When TiCu3Zn9 in C2/m, No. 12 is calculated with DFT-r2SCAN, the convex hull distance ΔE_hull is 33 meV per atom, the energy of cohesion is 2.40 eV atom⁻¹, the DOS(EF) is 0.35 per eV per atom, the unrenormalized Sommerfeld coefficient γ0 is 10.7 mJ/(mol K²) and the calculated density is 7.72 g/cm3. We ran DFT-r2SCAN on AuGe5Se4 in I4/mmm, No. 139 and found that its convex hull distance ΔE_hull is 125 meV per atom, its energy of cohesion is 3.36 eV atom⁻¹, its DOS(EF) is 0.20 per eV per atom, its unrenormalized Sommerfeld coefficient γ0 is 4.8 mJ/(mol K²), its calculated density is 6.83 g/cm3 and its spin-orbit-corrected formation energy per atom is -0.065 eV atom⁻¹. We ran r2SCAN+rVV10 on TlPdTe in C2/m, No. 12 and found that its convex hull distance ΔE_hull is 30 meV per atom, its energy of cohesion is 3.43 eV atom⁻¹, its DOS(EF) is 0.27 per eV per atom, its unrenormalized Sommerfeld coefficient γ0 is 1.92 mJ/(mol K²), its calculated density is 9.07 g/cm3 and its spin-orbit-corrected formation energy per atom is -0.306 eV atom⁻¹. When LaIrGa2 in P21/m, No. 11 is calculated with DFT-r2SCAN, the convex hull distance ΔE_hull is 44 meV per atom, the energy of cohesion is 4.97 eV atom⁻¹, the DOS(EF) is 0.59 per eV per atom, the unrenormalized Sommerfeld coefficient γ0 is 5.56 mJ/(mol K²), the calculated density is 9.63 g/cm3 and the spin-orbit-corrected formation energy per atom is -0.785 eV atom⁻¹. When HfVGa in I4/mmm, No. 139 is calculated with DFT-r2SCAN, the convex hull distance ΔE_hull is 17 meV per atom, the energy of cohesion is 5.05 eV atom⁻¹, the DOS(EF) is 0.42 per eV per atom, the unrenormalized Sommerfeld coefficient γ0 is 2.94 mJ/(mol K²), the calculated density is 9.70 g/cm3 and the spin-orbit-corrected formation energy per atom is -0.423 eV atom⁻¹. We ran DFT-r2SCAN on Fe2IrPd in P4/mmm, No. 123 and found that its convex hull distance ΔE_hull is 13 meV per atom, its energy of cohesion is 5.30 eV atom⁻¹, its DOS(EF) is 0.65 per eV per atom, its unrenormalized Sommerfeld coefficient γ0 is 6.08 mJ/(mol K²), its calculated density is 12.56 g/cm3 and its spin-orbit-corrected formation energy per atom is -0.160 eV atom⁻¹. We ran DFT-r2SCAN on γ-brass Cu9In4 and found that its convex hull distance ΔE_hull is 16 meV per atom, its energy of cohesion is 3.46 eV atom⁻¹, its DOS(EF) is 0.18 per eV per atom, its unrenormalized Sommerfeld coefficient γ0 is 5.6 mJ/(mol K²) and its calculated density is 9.11 g/cm3. When Pd8Al2Ge in Immm, No. 71 is calculated with DFT-r2SCAN, the convex hull distance ΔE_hull is 62 meV per atom, the energy of cohesion is 4.55 eV atom⁻¹, the DOS(EF) is 0.36 per eV per atom, the unrenormalized Sommerfeld coefficient γ0 is 9.3 mJ/(mol K²) and the calculated density is 9.91 g/cm3.